Q: What does r²SCAN give for AgHg2AlS4 (I-4)?
A: The shear modulus is 18 GPa and the Young's modulus is 48 GPa.

Q: What does r²SCAN give for monoclinic ZnNb2Se4 (C2/m)?
A: The shear modulus is 33.9 GPa, the Young's modulus is 89.2 GPa, the Poisson ratio is 0.32, the density is 6.66 g/cm³, the hydrostatic bulk modulus is 80.1 GPa and the universal anisotropy index is 1.8.

Task: estimate the r²SCAN result for orthorhombic Mg2RhB6 (Pbam).
Answer: shear modulus 143 GPa, Young's modulus 344 GPa, Poisson ratio 0.20, density 4.28 g/cm³, hydrostatic bulk modulus 191 GPa and universal anisotropy index 0.57

Task: estimate the r²SCAN result for MnAu7 (Fm-3m).
Answer: shear modulus 17.8 GPa, Young's modulus 51.4 GPa, Poisson ratio 0.44, density 17.1 g/cm³, hydrostatic bulk modulus 144 GPa and universal anisotropy index 0.97